DFT-LDA run on KB3S5 (space group P1) (remark: doubtful: it includes the strain energy of another functional's geometry) finished: E_f = -0.7 eV atom⁻¹
DFT (r2SCAN) run on BeAl2Se4 (space group I-4) finished: E_f = -1.0 eV atom⁻¹
DFT (r2SCAN) run on BaAg9In4 (space group I4/mcm) finished: E_f = -0.2 eV atom⁻¹
SCAN+rVV10 run on YWAs3 (space group P21/m) finished: E_f = -0.2 eV atom⁻¹
r2SCAN+rVV10 run on Ba2NiBiN (space group P4/mmm) finished: E_f = -0.7 eV atom⁻¹
PBE+D3 run on β-nickel monoaluminide finished: E_f = -0.7 eV atom⁻¹; vs lab value: formation enthalpy = -117 kJ/mol
DFT-LDA run on HgZnSeTe (space group Cc) (remark: doubtful: it includes the strain energy of another functional's geometry) finished: E_f = -0.3 eV atom⁻¹
hybrid DFT (HSE06) run on LaPd4In2 (space group I4/mmm) (remark: doubtful: it includes the strain energy of another functional's geometry) finished: E_f = -0.9 eV atom⁻¹
r2SCAN+rVV10 run on BaSnSb2 (space group I4/mcm) finished: E_f = -0.7 eV atom⁻¹
DFT-LDA run on Ga2Te5 (space group C2/m) finished: E_f = -0.2 eV atom⁻¹
hybrid DFT (HSE06) run on Y2CuAgO4 (space group P-6m2), superlattice with 1/1 periodicity finished: E_f = -2.5 eV atom⁻¹
PET-OMat-S (machine-learned potential) run on Fe3Ge (space group Pm-3n) finished: E_f = -0.1 eV atom⁻¹